First-principles data

With SevenNet-0 (machine-learned potential), we obtain for PdMn₂Hf₃ (space group P4/mmm) a unit cell volume (Z = 1) of 99.33 Å³.